Calculated properties

Compound  Symmetry  Theory  Remark  Result
sodium thiophosphate  Pmn2_1, orthorhombic  DFT-r2SCAN  -  unit cell volume (16 atoms) 409.6 Å³
WMoS3Te  P3m1, trigonal  PBE+D3(BJ)  -  cell volume V 113.1 Å³; number of formula units Z 1
Lu3Se2SF3  R32, rhombohedral  DFT-r2SCAN  -  volume of the unit cell (hexagonal axes) 455.5 Å³; number of atoms in the cell 27
Sn2Si3CGe4  Cm, monoclinic  DFT-r2SCAN  -  cell volume (Z = 2) 423.5 Å³; volume per atom 21.18 Å³
wurtzite gallium antimonide  P6_3mc, hexagonal  DFT-PBEsol  -  cell volume (Z = 2) 114.0 Å³
CaMgTi2O6  R3  r2SCAN+U  -  volume of the conventional unit cell (hexagonal axes) 327.6 Å³; number of formula units Z 3
Sr2CuF8  C2/m, monoclinic  DFT-PBEsol  -  conventional cell volume 334.4 Å³; number of atoms in the cell 22
manganese dicyanamide  Pnnm, orthorhombic  DFT-r2SCAN  -  conventional cell volume (Z = 2) 340.3 Å³
Ta2HfSi2C5  P3m1, trigonal  DFT-HSE06  -  unit-cell volume (Z = 1) 129.0 Å³
PdO2F  C222_1, orthorhombic  DFT-r2SCAN  -  unit cell volume 183.9 Å³; number of formula units Z 4
Cr3NiP4  Cm, monoclinic  DFT-PBEsol  -  unit cell volume 378.0 Å³; number of atoms in the cell 32; volume per atom 11.81 Å³
SiGe3O8  C2/m, monoclinic  DFT-r2SCAN  -  unit cell volume 213.8 Å³; number of atoms in the cell 24; volume per atom 8.909 Å³
Al5RhPt2  P3m1, trigonal  DFT-PBEsol  -  unit cell volume (8 atoms) 120.8 Å³
Ca3MgAsSe2Cl  Immm  PBE0  -  unit-cell volume 397.5 Å³; number of formula units Z 2
Sr2ZrTiO6  P4/mmm, tetragonal  rigid-ion Morse (force field)  -  conventional cell volume 132.1 Å³; number of formula units Z 1; volume per atom 13.21 Å³
ScInO3  R3c, rhombohedral  DFT-r2SCAN  -  unit cell volume (hexagonal axes) 369.6 Å³; number of formula units Z 6
SnSi5As8  Pm, monoclinic  DFT (LDA)  -  volume of the unit cell 321.6 Å³; number of formula units Z 1; volume per atom 22.97 Å³
CsCl-type MnPd  -  DFT-HSE06  not the ground state  cell volume (Z = 1) 31.29 Å³; volume per atom 15.65 Å³
Mg4GaSn5  P4/mmm  DFT-r2SCAN  -  unit cell volume 233.6 Å³; number of atoms in the cell 10
Y8As3I8  R-3m, rhombohedral  DFT-PBE  -  unit cell volume (hexagonal axes, 57 atoms) 2055 Å³
CdI2-type SiS2  P-3m1  HSE06+D3  -  unit-cell volume 54.84 Å³; number of atoms in the cell 3; volume per atom 18.28 Å³
Pd3ZnIn2  P4/mmm, tetragonal  DFT-r2SCAN  -  unit cell volume 97.62 Å³; number of formula units Z 1; volume per atom 16.27 Å³
CaPb2MoO6  C2/m  DFT-PBEsol  -  volume of the conventional unit cell (Z = 2) 278.4 Å³; volume per atom 13.92 Å³
TiO2  P3121  DFT-PBEsol  -  cell volume (Z = 3) 176.9 Å³